DFT results

PBEsol predicts that LaCN2Cl (space group P2_1/m) has a unit cell volume (Z = 2) of 155.5 Å³.

mBEEF gives CuAlS2 (space group P63/mmc) a conventional cell volume of 149.3 Å³ and a number of atoms in the cell of 8.

rVV10 gives Pt3NbS8 (space group P-3m1) a unit cell volume of 239.9 Å³ and a number of formula units Z of 1.

HISS gives AlCoRhNi (space group Pmmm) (remark: doubtful: it relaxed to a cell whose proportions differ from the given one's by over 8%) a conventional cell volume (Z = 1) of 51.07 Å³.

LAK predicts that EuO (europium monoxide) (space group Fm-3m) has a conventional cell volume of 134.0 Å³ and a number of atoms in the cell of 8.

r2SCAN+rVV10 predicts that C2H6KO6P (space group P2_1/c) has a cell volume (Z = 4) of 653.4 Å³.

MS0 gives InY2CaS (space group P4/mmm) a cell volume V (Z = 1) of 142.0 Å³.

r2SCAN+rVV10 gives ZrBr2Cl (space group Cmcm) a unit cell volume (16 atoms) of 467.8 Å³.

r2SCAN gives Sn2SrCs2Se4 (space group C2/m) a volume of the unit cell of 640.7 Å³ and a number of formula units Z of 2.

PBEsol predicts that Cu2Pd3Mg (space group P-3m1) has a conventional cell volume of 81.65 Å³ and a number of atoms in the cell of 6.

r2SCAN predicts that VRuN2 (space group P-6m2) has a volume of the conventional unit cell of 36.69 Å³ and a number of formula units Z of 1.

r2SCAN+rVV10 predicts that AgGeI3 (space group P6_322) has a unit cell volume (10 atoms) of 326.4 Å³ and a volume per atom of 32.64 Å³.

LDA gives InAuTeSe (space group P1) a unit cell volume of 210.3 Å³ and a number of formula units Z of 2.

PBEsol predicts that LaAlO3 (lanthanum aluminate) (space group P2_1/m) has a unit-cell volume of 138.8 Å³ and a number of formula units Z of 2.

r2SCAN gives CuPt5Mg2 (space group I4/mmm) a unit cell volume (16 atoms) of 237.1 Å³ and a volume per atom of 14.82 Å³.

r2SCANh predicts that Zn3Nd2P4 (space group P6_3/mmc) has a cell volume of 383.4 Å³, a number of atoms in the cell of 18 and a volume per atom of 21.30 Å³.

rVV10 predicts that GeZr4S3Se7 (space group P3m1) has a cell volume V (Z = 1) of 371.0 Å³ and a volume per atom of 24.73 Å³.

r2SCAN predicts that CuGa2O10Se3 (space group Pmna) has a cell volume V (Z = 4) of 845.4 Å³.

MACE-MPA-0 (machine-learned potential) predicts that Pb3ZrTi2O9 (space group Pm) has a unit cell volume (Z = 1) of 222.0 Å³.

r2SCAN+SOC predicts that Pd6Pt2ZnCd3 (space group I4mm) has a conventional cell volume of 377.8 Å³ and a number of formula units Z of 2.

LDA gives CsHO (space group Cmc2_1) a cell volume V of 195.2 Å³ and a number of formula units Z of 4.

PBEsol gives Sr3As2 (strontium arsenide) (space group R-3c) a unit cell volume (hexagonal axes, Z = 6) of 1087 Å³.

PET-OMat-S (machine-learned potential) predicts that Pd3IrPt2Ge3 (space group Pm) has a volume of the conventional unit cell of 140.6 Å³ and a number of formula units Z of 1.

PET-MAD-S 1.6 (machine-learned potential) gives Sb (space group Pm-3m) a unit cell volume (1 atom) of 29.27 Å³.